Computed values

DFT-r2SCAN predicts that the (001) Mn3FeGe2 surface in Cm (remark: perhaps lowered by a distortion) has an E_surf of 1.11 J/m^2. r2SCAN+SOC gives ordered In1.5Ga0.5O3 in Cmc2_1 (remark: The undoped crystal's own electrons and holes change the coefficient by 10 μV/K or more up to 10¹⁸ per cm³ at 900 K, and the second set's often at heavier doping and lower temperature too. Those values hang on the gap, and on giving electrons and holes the same relaxation time. r2SCAN usually makes a gap too narrow. HSE06 gives these bands a gap of 2.24 eV) a 900 K intrinsic carrier concentration of 2.3e+16 cm⁻³.